With r²SCAN, we obtain for cubic Li2PtBr6 (space group No. 225) a unit cell volume of 1040 Å³ and a number of atoms in the cell of 36. With PBE+U, we obtain for orthorhombic GdPt2Ge (space group No. 62) a unit cell volume (16 atoms) of 302.7 Å³.